r²SCAN gives Zn10Rh18FeB8 (space group P4/mbm) a magnetic moment per atom of 0.13 Bohr magnetons per atom.
r2SCAN+U predicts that V4CaSrO8 (space group C2) has a magnetic moment per atom of 0.00 Bohr magnetons per atom.
rSCAN gives PtVTe4 (space group P-3m1) a magnetic moment per atom of 0.29 Bohr magnetons per atom.
r²SCAN gives MnCr5 (space group Cmmm) a magnetic moment per atom of 0.00 Bohr magnetons per atom.
BEEF-vdW gives Co5VTa4 (space group P4/mmm) (remark: doubtful) a magnetic moment per atom of 0.00 Bohr magnetons per atom.
r²SCAN predicts that SnGeO4 (space group P-42_1m) has a magnetic moment per atom of 0.00 Bohr magnetons per atom.
r²SCAN gives Fe2CoInN (space group P4/mmm) a magnetic moment per atom of 1.10 Bohr magnetons per atom.
r2SCAN+rVV10 predicts that C24H24FeN6O2S2 (space group P-1) has a magnetic moment per atom of 0.07 Bohr magnetons per atom.
r²SCAN predicts that ZnRhCrTi (space group F-43m) has a magnetic moment per atom of 0.75 Bohr magnetons per atom.
HISS predicts that C4H12Br4CuN2 (space group C2/c) (under 12 GPa) has a magnetic moment per atom of 0.04 Bohr magnetons per atom.
r²SCAN gives Gd2CoGa8 (space group P4/mmm) a magnetic moment per atom of 0.00 Bohr magnetons per atom.
r²SCAN gives Ni12MnSb3 (space group P4/mmm) (remark: the magnetic order is undecided) a magnetic moment per atom of 0.41 Bohr magnetons per atom.
r2SCAN+rVV10 gives Magnéli phase V5O9 (space group P-1) a magnetic moment per atom of 0.50 Bohr magnetons per atom.